* Na2SrNpO4 in P2/m: r2SCAN cohesive energy per atom 5.17 eV/atom, density 5.96 g cm⁻³, ΔE_f with SOC -2.710 eV/atom
* BaO in F-43m: AFQMC cohesive energy per atom 4.964 eV/atom; vs experiment: BaO (Fm-3m): cohesive energy = 5.09 eV per atom
* V2Te3 in C2/m: r2SCAN+rVV10 cohesive energy per atom 4.02 eV/atom, density 6.62 g cm⁻³, ΔE_f with SOC -0.539 eV/atom
* CeScSe3 in Cmcm: r2SCAN cohesive energy per atom 5.23 eV/atom, density 5.62 g cm⁻³
* KIBr in C2/m: r2SCAN+rVV10 cohesive energy per atom 2.58 eV/atom, density 3.42 g cm⁻³, ΔE_f with SOC -1.291 eV/atom
* HgNp2I6 in P-31m: r2SCAN+rVV10 cohesive energy per atom 3.28 eV/atom, density 5.59 g cm⁻³, ΔE_f with SOC -1.063 eV/atom
* CsCeTe2 in P63/mmc: r2SCAN+rVV10 cohesive energy per atom 4.21 eV/atom, density 5.22 g cm⁻³, ΔE_f with SOC -1.673 eV/atom
* Sr6AuZn in I4/mmm: r2SCAN cohesive energy per atom 2.19 eV/atom, density 3.99 g cm⁻³, ΔE_f with SOC -0.230 eV/atom